DFT results

Formula	Symmetry	Method	Result
Heusler Cu2ZrAl	Fm-3m	DFT-r2SCAN	cell volume V 238.7 Å³; number of formula units Z 4
CsPaO3	P63/mmc, #194	DFT-r2SCAN	cell volume V (Z = 6) 567.6 Å³